Calculated properties

* delta-Al3Ni2 (P-3m1): MACE-MPA-0 (machine-learned potential) unit-cell volume 69.25 Å³, number of formula units Z 1
* monoclinic IrPdIn (#12): DFT (PBEsol) unit cell volume 191.0 Å³, number of formula units Z 4
* monoclinic Lu3ScHfN4 (#8): DFT (PBEsol) unit-cell volume 247.8 Å³, number of atoms in the cell 18
* monoclinic VMo2Cr6 (#12): DFT (r2SCAN) conventional cell volume (Z = 2) 244.3 Å³
* rhombohedral ordered Mg2Si0.5Ge0.5 (#166): DFT (PBE) unit cell volume (hexagonal axes) 390.6 Å³, number of atoms in the cell 18, volume per atom 21.70 Å³
* InVO4-III: DFT (PBE) cell volume V 340.5 Å³, number of atoms in the cell 24
* orthorhombic Sc2BeGeSi (#65): DFT (r2SCAN) conventional cell volume 333.0 Å³, number of atoms in the cell 20
* orthorhombic Al3NPAs (#44): PET-OMat-S (machine-learned potential) volume of the unit cell (Z = 2) 209.3 Å³
* orthorhombic ordered In0.5Al0.5Sb (#26): DFT (PBEsol) unit cell volume (8 atoms) 253.5 Å³
* Zr2Pt2Ga (C2/c): PET-MAD-S 1.6 (machine-learned potential) unit-cell volume 361.1 Å³, number of formula units Z 4
* monoclinic AlRhZrO5 (#9): DFT (r2SCAN) cell volume (32 atoms) 347.8 Å³
* tetragonal Sr2Pd4Si3 (#119): PET-OMat-S (machine-learned potential) unit-cell volume (Z = 2) 366.0 Å³, volume per atom 20.33 Å³
* RuCuCo2Al4 (I4/mmm): PET-OMat-S (machine-learned potential) unit-cell volume (16 atoms) 199.9 Å³, volume per atom 12.49 Å³
* orthorhombic Ag4Si (#65): DFT (LDA) cell volume (10 atoms) 166.8 Å³, volume per atom 16.68 Å³
* monoclinic Cu16B16OSe31 (#3): r2SCANh unit cell volume 1072 Å³, number of atoms in the cell 64
* rhombohedral Ag2ReCl6 (#148): HSE06+D3 cell volume V (hexagonal axes) 608.9 Å³, number of atoms in the cell 27, volume per atom 22.55 Å³
* monoclinic Rb2BaNb2O7 (#12): DFT (r2SCAN) volume of the unit cell 372.0 Å³, number of atoms in the cell 24
* FeCoAl (I4mm): DFT (r2SCAN) (remark: doubtful) conventional cell volume 72.12 Å³, number of formula units Z 2
* orthorhombic LiHTe (#40): DFT (PBEsol) cell volume (Z = 4) 266.8 Å³, volume per atom 22.23 Å³
* orthorhombic CsPo (#55): DFT (PBEsol) unit-cell volume (Z = 4) 357.6 Å³
* monoclinic Na2Ag2UTe4 (#12): r2SCAN+rVV10 conventional cell volume 513.0 Å³, number of formula units Z 2
* InGa3Al4N8 (R3m): DFT (r2SCAN) unit-cell volume (hexagonal axes) 547.2 Å³, number of formula units Z 3
* B1 HfN: DFT (PBEsol) volume of the unit cell (Z = 4) 90.52 Å³
* orthorhombic Ti2Si3As (#63): DFT (r2SCAN) unit cell volume 359.3 Å³, number of atoms in the cell 24, volume per atom 14.97 Å³